Simulation summary

formula  space group  case  functional  remark  result
Ti2ZnN  R-3m  Ti 2p core level, reference: titanium, in space group 194  r²SCAN  -  binding energy from the Fermi level 454.12 eV; binding energy shift 0.32 eV; initial state part of the shift 0.29 eV; screening part of the shift 0.02 eV
CaLaPd  I4mm, no. 107  Pd 3d level, reference: palladium, in space group 225  r²SCAN  -  binding energy from the Fermi level 336.51 eV; binding energy shift 1.43 eV; initial state part of the shift 0.78 eV; screening part of the shift 0.64 eV
Pd₃Zn₂Al  P3̄m1, no. 164  Zn 2p level, reference: zinc, in space group 194  r²SCAN  -  binding energy from the Fermi level 1021.48 eV; binding energy shift -0.32 eV; initial state part of the shift -0.52 eV; screening part of the shift 0.20 eV
MAX-phase Ti₂GaN  -  Ti 2p level, reference: titanium, in space group 194  r²SCAN  -  binding energy from the Fermi level 454.14 eV; binding energy shift 0.34 eV; initial state part of the shift 0.28 eV; screening part of the shift 0.05 eV
BaPtZn₃  Imma, no. 74  Ba 3d5/2 level  HSE  -  binding energy from the Fermi level 776.17 eV
Ta₃AlC₂  P6₃/mmc, no. 194  Al 2p level, reference: aluminium, in space group 225  r²SCAN  -  binding energy from the Fermi level 72.52 eV; binding energy shift -0.18 eV; initial state part of the shift -0.52 eV; screening part of the shift 0.34 eV
Sr₅In₂Bi₆  Pbam, no. 55  Sr 3d level, reference: strontium, in space group 225  r²SCAN  -  binding energy from the Fermi level 133.46 eV; binding energy shift -0.74 eV; initial state part of the shift -1.05 eV; screening part of the shift 0.31 eV
VFe  Pm3̄m, no. 221  V 2p level, reference: vanadium, in space group 229  r²SCAN  -  binding energy from the Fermi level 512.72 eV; binding energy shift 0.62 eV; initial state part of the shift 0.73 eV; screening part of the shift -0.11 eV
SrPtSb  P6̄m2, no. 187  Pt 4f level, reference: platinum, in space group 225  r²SCAN  -  binding energy from the Fermi level 71.21 eV; binding energy shift 0.14 eV; initial state part of the shift -0.62 eV; screening part of the shift 0.76 eV
Y11Al2Ge8  I4/mmm  Ge 3d core level, reference: germanium, in space group 227  r²SCAN  -  binding energy from the Fermi level 28.24 eV; binding energy shift -1.12 eV; initial state part of the shift -0.91 eV; screening part of the shift -0.21 eV
antiperovskite Ba₃SnO  -  O 1s level, reference: IrO2, in space group 136  r²SCAN  -  binding energy from the Fermi level 529.56 eV; binding energy shift -0.44 eV; initial state part of the shift -1.15 eV; screening part of the shift 0.70 eV
Li₂HgPb₅  Cmcm, no. 63  Li 1s level, reference: lithium, in space group 229  r²SCAN  -  binding energy from the Fermi level 55.40 eV; binding energy shift 0.70 eV; initial state part of the shift 0.39 eV; screening part of the shift 0.31 eV
CaFeNiAs₂  I4̄m2, no. 119  Fe 2p level, reference: LaFePO, in space group 129  r²SCAN  -  binding energy from the Fermi level 707.10 eV; binding energy shift 0.30 eV; initial state part of the shift 0.35 eV; screening part of the shift -0.05 eV
WC-type NbN  -  Nb 3d5/2 level  HSE  The crystal has few states at the Fermi level, so the lifted electron may raise that level in the supercell, and the energy with it. In r2SCAN such crystals' lines lay up to 0.8 eV above those with the electron taken out  binding energy from the Fermi level 202.85 eV
Ir3Ge7  Im-3m  Ge 3d core level, reference: germanium, in space group 227  r²SCAN  -  binding energy from the Fermi level 29.47 eV; binding energy shift 0.11 eV; initial state part of the shift 0.38 eV; screening part of the shift -0.27 eV